DFT (PBEsol) run on Mg₃ZnO₄ (C2/m), -1.5% biaxial strain in the (100) plane (remark: without LO-TO splitting) finished: highest Γ-point phonon frequency = 565 cm⁻¹
DFT (PBEsol) run on HfTaW₂C₄ (Cmmm) (remark: without LO-TO splitting) finished: highest Γ-point phonon frequency = 738 cm⁻¹
r2SCAN meta-GGA run on In₃Al₃Sb₂As₄ (P3m1), at 3 GPa (remark: without LO-TO splitting) finished: highest Γ-point phonon frequency = 387 cm⁻¹
r2SCAN meta-GGA run on TaFeSi (Pnma) (remark: without LO-TO splitting) finished: highest Γ-point phonon frequency = 423 cm⁻¹